Computed values

Calculations on monoclinic Pb2RuCl8 in C2/m with r²SCAN+rVV10 yield a volume per atom of 27.2 Å³/atom.
With WC, we obtain for monoclinic HgCd2STe2 in C2 (remark: doubtful: it includes the strain energy of another functional's geometry) a formation enthalpy of -0.29 eV per atom.
Calculations on 3R-CuInO2 (sheared by +4.5% between the [1-100] and [11-20] axes) with PBEsol yield an electron band mass of 0.50 m_0.
With r²SCAN shifted to the HSE06 gap, we obtain for LiInGa2F8 in P-3 a direct absorption onset at α = 1 μm⁻¹ of 5.33 eV, a computed excess of the optical onset over the energy gap of 0.56 eV, a direct absorption onset at α = 10 μm⁻¹ of 5.36 eV, an α at 589 nm (direct transitions only) of 0.00 per μm and a limiting efficiency of a 0.5-micrometre-thick solar cell based on the direct absorption spectrum of 0.0 %.
Calculations on tetragonal Hf2MnZn in P4/mmm with r2SCAN yield an imaginary part of the interband dielectric function at 3 eV of 21 and an imaginary part of the interband dielectric function at 5 eV of 11.
Calculations on orthorhombic AcI2Cl in Cmcm with r²SCAN+rVV10 yield an occupation n_6d per Ac atom of 1.7, an occupation n_5f per Ac atom of 0.5, a band center ε_5f − E_VBM of occupied Ac states of -2.18 eV, an occupation n_5p per I atom of 5.2, a band center ε_5p − E_VBM of occupied I states of -1.28 eV and an occupation n_3p per Cl atom of 5.4.
With HSE06, we obtain for a magnesium-on-silicon substitution in 3C-SiC in F-43m a no-phonon line energy for electron trapping by the defect in charge state -1 of 0.95 eV, a reorganisation energy λ for electron capture by a centre of charge -1 of 0.37 eV, an average phonon energy ⟨ħω⟩ for electron trapping at a defect of charge -1 of 83 meV, a lower bound on the Huang–Rhys factor S for electron capture in charge state -1 of 4.4, a classical barrier for electron capture by multiphonon emission at a center of charge -1 of 0.23 eV and a peak emission energy E_em for electron capture at charge -1 (if radiative) of 0.58 eV.
With r2SCAN, we obtain for the (001) orthorhombic Ti3VC3 surface in Cmcm (film thickness 6.5 Å) a mean NN distance of 2.019 Å, a slab thickness between the outermost nuclei of 4.547 Å and a minimum nearest-neighbour distance of 1.935 Å.